First-principles data

Crystal, Space group, Case, Theory, Remark, Result
BaRh2Ge4S6, No. 61, "S vacancy, Wyckoff position 8c at (0.0, 0.55, 0.0)", r²SCAN with HSE06 band edges, -, ZPL energy for hole capture by the -2 charge state 1.17 eV; relaxation energy for hole capture in charge state -2 0.30 eV; average phonon energy for hole capture in charge state -2 13 meV; lower limit of the Huang-Rhys parameter for hole capture at q = -2 22.7; classical barrier ΔEb for non-radiative hole capture in the -2 charge state 0.63 eV; emission maximum assuming radiative hole capture by a center of charge -2 0.87 eV
Ga2TeS2, No. 109, Ga vacancy, r²SCAN+rVV10 with HSE06 band edges, -, ZPL energy for hole capture by the -2 charge state 1.98 eV; relaxation energy for hole capture in charge state -2 1.01 eV; average phonon energy for hole capture in charge state -2 11 meV; lower limit of the Huang-Rhys parameter for hole capture at q = -2 95.1; classical barrier ΔEb for non-radiative hole capture in the -2 charge state 0.23 eV; emission maximum assuming radiative hole capture by a center of charge -2 0.97 eV
Zn2SnSiN4, No. 31, substitutional Ni on the Sn site, r²SCAN with HSE06 band edges, further charges may be stable, zero-phonon line (ZPL) for electron capture at q = 0 1.41 eV; reorganization energy for electron capture by the q = 0 defect 0.25 eV; average vibrational quantum for electron capture by a centre of charge 0 77 meV; Huang–Rhys factor (lower bound) for electron capture in the 0 charge state 3.2; classical electron capture barrier ΔEb (initial charge 0) 1.38 eV; vertical emission energy for radiative electron capture by the 0 state 1.16 eV
(H3O)LiSO4, Pna21, "H vacancy, site 4a at 0.01 0.18 0.48", r²SCAN with HSE06 band edges, further charges may be stable, zero-phonon line (ZPL) for electron capture at q = 0 5.29 eV; reorganization energy for electron capture by the q = 0 defect 1.97 eV; average vibrational quantum for electron capture by a centre of charge 0 184 meV; classical electron capture barrier ΔEb (initial charge 0) 1.41 eV; vertical emission energy for radiative electron capture by the 0 state 3.33 eV; free-to-bound emission linewidth at 300 K (electron capture in charge state 0) 1.42 eV
In2MoO4(TeO3)2, No. 14, substitutional Nb on the Mo site, r²SCAN+rVV10 with HSE06 band edges, -, zero-phonon line (ZPL) for electron capture at q = 0 2.71 eV; reorganization energy for electron capture by the q = 0 defect 1.05 eV; average vibrational quantum for electron capture by a centre of charge 0 60 meV; classical electron capture barrier ΔEb (initial charge 0) 0.65 eV; vertical emission energy for radiative electron capture by the 0 state 1.66 eV; free-to-bound emission linewidth at 300 K (electron capture in charge state 0) 0.65 eV
Rb4Th2(P2Se6)3, No. 2, "P vacancy, Wyck. 2i, x/a = 0.22, y/b = 0.09, z/c = 0.85", r²SCAN+rVV10 with HSE06 band edges, further charges may be stable, zero-phonon line (ZPL) for electron capture at q = 0 1.20 eV; reorganization energy for electron capture by the q = 0 defect 0.64 eV; average vibrational quantum for electron capture by a centre of charge 0 18 meV; Huang–Rhys factor (lower bound) for electron capture in the 0 charge state 35.9; classical electron capture barrier ΔEb (initial charge 0) 0.13 eV; vertical emission energy for radiative electron capture by the 0 state 0.57 eV
Ga8SbAs7, No. 216, "Sb antisite on the Ga site, Wyck. 16e, frac. coords [0.62, 0.62, 0.62]", HSE06, further charges may be stable, ZPL energy for hole capture by the +1 charge state 0.51 eV; relaxation energy for hole capture in charge state +1 0.19 eV; average phonon energy for hole capture in charge state +1 22 meV; lower limit of the Huang-Rhys parameter for hole capture at q = +1 8.6; classical barrier ΔEb for non-radiative hole capture in the +1 charge state 0.14 eV; emission maximum assuming radiative hole capture by a center of charge +1 0.32 eV
MgO, No. 225, Pd interstitial, DD-RSH-CAM, -, ZPL energy for hole capture by the 0 charge state 4.39 eV; average phonon energy for hole capture in charge state 0 52 meV
HfZr3O8, No. 1, O self-interstitial, r²SCAN with HSE06 band edges, -, zero-phonon line (ZPL) for electron capture at q = 0 2.97 eV; classical electron capture barrier ΔEb (initial charge 0) 0.00 eV
In4AsP3, No. 38, As vacancy, r²SCAN+rVV10 with HSE06 band edges, further charges may be stable, ZPL energy for hole capture by the -1 charge state 0.68 eV; relaxation energy for hole capture in charge state -1 0.24 eV; average phonon energy for hole capture in charge state -1 16 meV; lower limit of the Huang-Rhys parameter for hole capture at q = -1 15.4; classical barrier ΔEb for non-radiative hole capture in the -1 charge state 0.20 eV; emission maximum assuming radiative hole capture by a center of charge -1 0.44 eV
wurtzite-derived MgGeN2, -, "Ge antisite on the N site, site 4a: 0.1 0.14 0.41", r²SCAN with HSE06 band edges, further charges may be stable, ZPL energy for hole capture by the -1 charge state 2.84 eV; relaxation energy for hole capture in charge state -1 0.54 eV; average phonon energy for hole capture in charge state -1 61 meV; lower limit of the Huang-Rhys parameter for hole capture at q = -1 8.9; classical barrier ΔEb for non-radiative hole capture in the -1 charge state 2.42 eV; emission maximum assuming radiative hole capture by a center of charge -1 2.29 eV
Sr2RhTaO6, No. 87, Rh antisite on the Sr site, r²SCAN with HSE06 band edges, -, zero-phonon line (ZPL) for electron capture at q = +1 1.97 eV; reorganization energy for electron capture by the q = +1 defect 1.00 eV; average vibrational quantum for electron capture by a centre of charge +1 60 meV; classical electron capture barrier ΔEb (initial charge +1) 0.23 eV; vertical emission energy for radiative electron capture by the +1 state 0.97 eV; free-to-bound emission linewidth at 300 K (electron capture in charge state +1) 0.64 eV